| Compound | Symmetry | Method | Remark | Energy relative to the composition-weighted average of ThTlAuSe3 and ThTlAuS3 in their Cmcm forms [meV/atom] |
|---|---|---|---|---|
| ThTlAuSeS2 | Cmcm | PBE0 | doubtful: it includes the strain energy of another functional's geometry | 4.294 |